Computed values

r2SCAN meta-GGA run on La2Ir3PtAl4 in P-4m2 finished: (ρλ)_max (worst transport axis) = 21.4 ×10⁻¹⁶ Ω m²
r2SCAN meta-GGA run on MnPdCuAu in I-4m2 finished: (ρλ)_max (worst transport axis) = 21.7 ×10⁻¹⁶ Ω m²
r2SCAN meta-GGA run on ZrRh3Si2 in C2/m finished: (ρλ)_max (worst transport axis) = 46.4 ×10⁻¹⁶ Ω m²
r2SCAN meta-GGA run on Fe6RhIr3 in P2_1/m finished: (ρλ)_max (worst transport axis) = 17.6 ×10⁻¹⁶ Ω m², spin polarization P of the electric current = 61 %
r2SCAN meta-GGA run on Ta3RuN in Cmcm finished: (ρλ)_max (worst transport axis) = 20.1 ×10⁻¹⁶ Ω m²
r2SCAN meta-GGA run on Mg2CuSi in Amm2 finished: (ρλ)_max (worst transport axis) = 20.2 ×10⁻¹⁶ Ω m²
r2SCAN meta-GGA run on SmOs4B4 in P4_2/n finished: (ρλ)_max (worst transport axis) = 20.7 ×10⁻¹⁶ Ω m²
r2SCAN meta-GGA run on Pd3ZnSb8 in R-3 finished: (ρλ)_max (worst transport axis) = 19.0 ×10⁻¹⁶ Ω m²
r2SCAN meta-GGA run on BaSrCa2Ag4 in R-3m finished: (ρλ)_max (worst transport axis) = 16.5 ×10⁻¹⁶ Ω m²
r2SCAN meta-GGA run on MoCrNi6 in Fmmm finished: (ρλ)_max (worst transport axis) = 16.1 ×10⁻¹⁶ Ω m²
r2SCAN meta-GGA run on Zr2IrSi2 in Immm finished: (ρλ)_max (worst transport axis) = 24.5 ×10⁻¹⁶ Ω m²
r2SCAN meta-GGA run on ScTaB4 in Immm finished: (ρλ)_max (worst transport axis) = 21.4 ×10⁻¹⁶ Ω m²
r2SCAN+rVV10 run on Cu4GaTe5 in R3m finished: (ρλ)_max (worst transport axis) = 56.8 ×10⁻¹⁶ Ω m²
r2SCAN meta-GGA run on Ba4ZnGa3 in Pmm2 finished: (ρλ)_max (worst transport axis) = 60.4 ×10⁻¹⁶ Ω m², spin polarization P of the electric current = -26 %
r2SCAN meta-GGA run on Sr2CuAu4Al3 in P-4m2 finished: (ρλ)_max (worst transport axis) = 27.3 ×10⁻¹⁶ Ω m²
r2SCAN meta-GGA run on YFe4Si in Cmmm finished: (ρλ)_max (worst transport axis) = 42.9 ×10⁻¹⁶ Ω m²
r2SCAN+rVV10 run on Ag2Te2Se3 in P-1 finished: (ρλ)_max (worst transport axis) = 78.9 ×10⁻¹⁶ Ω m²
r2SCAN meta-GGA run on TlTi5Se8 in C2/m finished: (ρλ)_max (worst transport axis) = 230 ×10⁻¹⁶ Ω m², spin polarization P of the electric current = -24 %
r2SCAN meta-GGA run on Pd4Ag3 in I4/mmm finished: (ρλ)_max (worst transport axis) = 13.9 ×10⁻¹⁶ Ω m²
r2SCAN meta-GGA run on Sr6Zn2Al in Immm finished: (ρλ)_max (worst transport axis) = 45.5 ×10⁻¹⁶ Ω m², spin polarization P of the electric current = 3 %
r2SCAN meta-GGA run on Ti4Mo2Zn3C3 in C2/c finished: (ρλ)_max (worst transport axis) = 28.9 ×10⁻¹⁶ Ω m²
r2SCAN meta-GGA run on Cu3Al in I4/mmm finished: (ρλ)_max (worst transport axis) = 7.56 ×10⁻¹⁶ Ω m²
r2SCAN meta-GGA run on CoNi15Al4 in P4/mmm finished: (ρλ)_max (worst transport axis) = 21.2 ×10⁻¹⁶ Ω m², spin polarization P of the electric current = 27 %
r2SCAN meta-GGA run on TiAuZn in P-6m2 finished: (ρλ)_max (worst transport axis) = 26.0 ×10⁻¹⁶ Ω m²
r2SCAN meta-GGA run on La3Ir4Ga7 in C2/m finished: (ρλ)_max (worst transport axis) = 41.9 ×10⁻¹⁶ Ω m²
r2SCAN meta-GGA run on Y3Mg3PtSi2 in P-62m finished: (ρλ)_max (worst transport axis) = 52.0 ×10⁻¹⁶ Ω m²
r2SCAN meta-GGA run on FeCo2Pt3 in Cmmm finished: (ρλ)_max (worst transport axis) = 14.5 ×10⁻¹⁶ Ω m², spin polarization P of the electric current = 77 %
r2SCAN meta-GGA run on MgPd9Te2 in P4/mmm finished: (ρλ)_max (worst transport axis) = 54.5 ×10⁻¹⁶ Ω m²
r2SCAN meta-GGA run on Nb9Pt4Ge in I4/mcm finished: (ρλ)_max (worst transport axis) = 25.7 ×10⁻¹⁶ Ω m²
r2SCAN meta-GGA run on Mg6Cu7 in R-3m finished: (ρλ)_max (worst transport axis) = 13.0 ×10⁻¹⁶ Ω m²
r2SCAN meta-GGA run on Ca5YPt6 in Cmmm finished: (ρλ)_max (worst transport axis) = 26.5 ×10⁻¹⁶ Ω m²
r2SCAN meta-GGA run on La5AgPb3 in P6_3/mcm finished: (ρλ)_max (worst transport axis) = 102 ×10⁻¹⁶ Ω m², spin polarization P of the electric current = 80 %